{"compound": "MoPt3", "space_group": "P4/mmm", "method": "PBEsol+DMFT", "electronic heat capacity coefficient γ [mJ/(mol K²)]": 7.944}
{"compound": "Hf5TaVC3", "space_group": "P3m1", "method": "PBEsol+DMFT", "electronic heat capacity coefficient γ [mJ/(mol K²)]": 38.04}
{"compound": "MoTe2", "space_group": "P6_3mc", "system": "same cell size and shape as ZrTe2", "method": "PBEsol+DMFT", "electronic heat capacity coefficient γ [mJ/(mol K²)]": 14.013}
{"compound": "MnCoB2", "space_group": "Pmc2_1", "system": "6 GPa", "method": "PBEsol+DMFT", "electronic heat capacity coefficient γ [mJ/(mol K²)]": 16.900}
{"compound": "Hf2Co6B", "system": "(111) slab, ≈9-Å-thick layer with the outermost Co substituted by Ni, indices in the ordered crystal's lattice basis", "method": "PBEsol+DMFT", "electronic heat capacity coefficient γ [mJ/(mol K²)]": 24.966}
{"compound": "Rh4LiGaGe2", "space_group": "P4/mmm", "method": "PBEsol+DMFT", "electronic heat capacity coefficient γ [mJ/(mol K²)]": 7.936}
{"compound": "Sc3TaCo4", "space_group": "P4/mmm", "method": "PBEsol+DMFT", "electronic heat capacity coefficient γ [mJ/(mol K²)]": 25.560}
{"compound": "CrAs2", "space_group": "P63/mmc", "method": "PBEsol+DMFT", "electronic heat capacity coefficient γ [mJ/(mol K²)]": 1.758}